DFT results

DFT (r2SCAN) predicts that Ru6ThY2 (C2/m) (remark: the magnetic order is undecided) has a total spin moment per formula unit of 0.13 μB.
r2SCAN+rVV10 gives MnAs2Te4 (R-3m) a total spin moment per formula unit of 0.00 μB.
DFT (r2SCAN) predicts that ZrTaV4 (F-43m) has a total spin moment per formula unit of 1.85 μB.
DFT-PBE predicts that Pb2BiVO6 (P4/mmm) (remark: not the ground state) has a total spin moment per formula unit of 1.03 μB.
DFT (r2SCAN) gives SnMnSb (Fmmm) a total spin moment per formula unit of 0.00 μB.
DFT (r2SCAN) predicts that AlAu6V2C (P2/m) has a total spin moment per formula unit of 0.00 μB.
r2SCANh gives Rb7NbBi2Sb2 (P21) a total spin moment per formula unit of 0.00 μB.
DFT (r2SCAN) predicts that matlockite-type BaClF has a total spin moment per formula unit of 0.00 μB.
r2SCAN+rVV10 gives IrZrPtS5 (Pm) a total spin moment per formula unit of 0.00 μB.
rev-vdW-DF2 predicts that Co3Si (Pm-3m) has a total spin moment per formula unit of 0.96 μB.
DFT (r2SCAN) predicts that NbPr2LiO6 (P21/c) (remark: 4f moments left out) has a total spin moment per formula unit of 0.00 μB.
DFT (r2SCAN) gives Cr3Cu2La2O10 (I4/mmm) a total spin moment per formula unit of 0.09 μB.